{"formula": "ZrPdSn", "sg": "F-43m", "case": "+1% biaxial strain in the (111) plane", "xc": "r²SCAN", "lowest optical phonon at the zone centre (negative if imaginary) [cm⁻¹]": 168.3}
{"formula": "SrCuNiZn2", "sg": "Cmcm, orthorhombic", "xc": "HSE06", "lowest optical phonon at the zone centre (negative if imaginary) [cm⁻¹]": 47.89}
{"formula": "ordered TiPtNiIn0.5Al0.5", "sg": "P-4m2, tetragonal", "case": "+1% uniaxial strain along [001], other dimensions held", "xc": "r²SCAN", "lowest optical phonon at the zone centre (negative if imaginary) [cm⁻¹]": 64.66}
{"formula": "CsHO", "sg": "Cmc21, orthorhombic", "xc": "PBEsol", "lowest optical phonon at the zone centre (negative if imaginary) [cm⁻¹]": 58.94, "mean electronic relative permittivity": 3.121, "long-wavelength refractive index (mean over directions)": 1.766}
{"formula": "HgF2", "sg": "Pnma, orthorhombic", "case": "+1% uniaxial strain along [100]", "xc": "r²SCAN", "lowest optical phonon at the zone centre (negative if imaginary) [cm⁻¹]": 38.84}
{"formula": "Sr2PbSnO6", "sg": "P21/c, monoclinic", "case": "at 8 GPa", "xc": "HSE06", "lowest optical phonon at the zone centre (negative if imaginary) [cm⁻¹]": 88.46}
{"formula": "YAsTe", "sg": "P4/nmm, tetragonal", "case": "at 1.5 GPa", "xc": "PET-OMat-S (machine-learned potential)", "lowest optical phonon at the zone centre (negative if imaginary) [cm⁻¹]": -55.84}
{"formula": "Be2RuH6", "sg": "Fm-3m, cubic", "xc": "r2SCAN+D3(BJ)", "lowest optical phonon at the zone centre (negative if imaginary) [cm⁻¹]": -757.8, "mean electronic relative permittivity": 6.956, "long-wavelength refractive index (mean over directions)": 2.637, "birefringence (extraordinary less ordinary index)": 0.000}
{"formula": "RbCd2BO3BrCl", "sg": "R3, rhombohedral", "xc": "PBEsol", "lowest optical phonon at the zone centre (negative if imaginary) [cm⁻¹]": 25.98}
{"formula": "PbSnTe2", "sg": "R3m, rhombohedral", "case": "+2.4% uniaxial strain along [1-100], other dimensions held", "xc": "r²SCAN", "lowest optical phonon at the zone centre (negative if imaginary) [cm⁻¹]": 35.30}
{"formula": "KAgTl2O2", "sg": "Cm, monoclinic", "xc": "r2SCAN+D3(BJ)-ATM", "lowest optical phonon at the zone centre (negative if imaginary) [cm⁻¹]": 42.07}
{"formula": "Ta2Nb3VC3", "sg": "P3m1, trigonal", "xc": "PET-OMAD-S (machine-learned potential)", "lowest optical phonon at the zone centre (negative if imaginary) [cm⁻¹]": 40.10}